Calculated properties

Sc4CoRu3 intermetallic [I4/mmm, no. 139] / r2SCAN / unit cell volume: 258.7 Å³ / number of atoms in the cell: 16
TaNbC2 (tantalum niobium carbide) [R-3m, no. 166] / r2SCAN / unit cell volume (hexagonal axes): 135.6 Å³ / number of formula units Z: 3 / volume per atom: 11.30 Å³
Sc4SbS2 [Cmcm] / r2SCAN+rVV10 / unit cell volume (Z = 4): 566.2 Å³
Ta5Al intermetallic [C2/m, no. 12] / PET-OMat-S (machine-learned potential) / volume of the unit cell: 216.2 Å³ / number of atoms in the cell: 12 / volume per atom: 18.02 Å³